Simulation summary

r2SCAN+rVV10 run on Fm-3m SrO(100) on P42/nmc HfO2(001) finished: work of separation = 0.951 J/m², shortest distance across = 2.56 Å, interface dipole = -2.02 eV
r2SCAN+rVV10 run on rhombohedral NiCl2(0001) on rhombohedral CrCl3(0001) finished: work of separation = 0.234 J/m², shortest distance across = 3.57 Å, interface dipole = -0.0141 eV
r2SCAN+rVV10 run on orthorhombic FeB(210) on tetragonal Sn(110) finished: work of separation = 1.79 J/m², shortest distance across = 2.43 Å, contact potential = 0.537 eV
r2SCAN+rVV10 run on hexagonal AuSn(10-11) on cubic BaSnO3(100) (remark: this method failed a lab check: work of separation) finished: work of separation = 1.39 J/m²
r2SCAN+rVV10 run on tetragonal ZnSiAs2(100) on orthorhombic InGaN2(100) [wurtzite (11-20)] finished: work of separation = 1.39 J/m², shortest distance across = 1.91 Å, interface dipole = 0.84 eV
r2SCAN+rVV10 run on pyrite-type RuSe2(100) on cubic InP(100) finished: work of separation = 1.35 J/m², shortest distance across = 2.51 Å, interface dipole = 0.472 eV
r2SCAN+rVV10 run on tetragonal GeO2(110) on rock-salt MgO(100), fit 2 finished: work of separation = 0.717 J/m², shortest distance across = 2.15 Å, interface dipole = 0.308 eV
r2SCAN+rVV10 run on CuZn(110)/BN(0001) (layered boron nitride type) (remark: this method failed its lab check) finished: work of separation = 0.38 J/m², work of adhesion (at most twice the metal's surface energy) = 0.38 J/m², contact angle = 140 degrees
r2SCAN+rVV10 run on PbFCl-type NdSF(001) on hexagonal InN(10-10) finished: work of separation = 0.885 J/m², shortest distance across = 2.49 Å, interface dipole = 1.59 eV
r2SCAN+rVV10 run on F-43m CuBr(110) on F-43m AlAs(110) finished: work of separation = 1.05 J/m², shortest distance across = 2.29 Å, interface dipole = -0.325 eV
r2SCAN+rVV10 run on tetragonal TiAl3(101) on hexagonal CdSe(11-20) (remark: this method failed a lab check: work of separation) finished: work of separation = 1.58 J/m²
r2SCAN+rVV10 run on Pmmn Ag3Sn(100) on Pm-3m RbMnF3(111) (remark: this method failed a lab check: work of separation) finished: work of separation = 0.55 J/m²
r2SCAN+rVV10 run on Fm-3m Al(111) on Pnma NiSi(111) finished: work of separation = 3.06 J/m², shortest distance across = 2.26 Å, contact potential = -0.39 eV
r2SCAN+rVV10 run on orthorhombic NiGe(011) on hexagonal CdS(10-10) (remark: this method failed a lab check: work of separation) finished: work of separation = 0.82 J/m²
r2SCAN+rVV10 run on cubic ZrRu(110) on trigonal HfS2(0001) (remark: this method failed a lab check: work of separation) finished: work of separation = 1.85 J/m²
r2SCAN+rVV10 run on cubic Li2Te(110) on antifluorite Na2Te(110), fit 3 finished: work of separation = 0.324 J/m², shortest distance across = 2.82 Å, interface dipole = 0.219 eV